hexagonal RaThN2 [P63/mmc, No. 194] was studied in r2SCAN, where its Vzz at the Ra nucleus equals -66.3 ×10²¹ V/m², its EFG asymmetry parameter η at the Ra site equals 0.00, its Vzz at the Th nucleus equals 43.7 ×10²¹ V/m², its EFG asymmetry parameter η at the Th site equals 0.00, its abs(CQ) for Th equals 3288 MHz and its max. NQR freq. (Th) equals 986 MHz. hexagonal RbNaHg4 [P6/mmm, No. 191] was studied in r2SCAN, where its Vzz at the Rb nucleus equals -0.39 ×10²¹ V/m², its EFG asymmetry parameter η at the Rb site equals 0.00, its abs(CQ) for Rb equals 1.25 MHz, its max. NQR freq. (Rb) equals 0.623 MHz, its Vzz at the Na nucleus equals 0.72 ×10²¹ V/m² and its EFG asymmetry parameter η at the Na site equals 0.00. tetragonal Rh2InGa [P4/mmm, No. 123] was studied in r2SCAN, where its Vzz at the Ga nucleus equals -0.38 ×10²¹ V/m², its EFG asymmetry parameter η at the Ga site equals 0.00, its abs(CQ) for Ga equals 1.57 MHz and its max. NQR freq. (Ga) equals 0.787 MHz. Within r2SCAN+rVV10, monoclinic La4Sb2AsTe [P2/m, No. 10] is found to have a Vzz at the As nucleus of -0.96 ×10²¹ V/m², an EFG asymmetry parameter η at the As site of 0.90, an abs(CQ) for As of 7.22 MHz, a max. NQR freq. (As) of 4.07 MHz, a Vzz at the Te nucleus of -2.15 ×10²¹ V/m² and an EFG asymmetry parameter η at the Te site of 0.34.